Simulation summary

MnO(SO4) [Pnma] by r2SCAN+U → nearest neighbours (S–O) 1.47 Å, nearest neighbours (Mn–O) 1.77 Å